Computed values

| crystal | space group | theory | conventional cell volume (Z = 2) [Å³] |
|---|---|---|---|
| Cr3AsF12 | Im-3m, #229 | PBE+U | 489.6 |